C10H13N5O4 (P21) by r2SCAN+rVV10 -> C 2p PDOS per atom integrated over occupied states 2.5, VBM-referenced center of mass of the occupied C 2p partial DOS -5.32 eV, H 1s PDOS per atom integrated over occupied states 0.6, VBM-referenced center of mass of the occupied H 1s partial DOS -5.35 eV, O 2p PDOS per atom integrated over occupied states 4.7, VBM-referenced center of mass of the occupied O 2p partial DOS -3.15 eV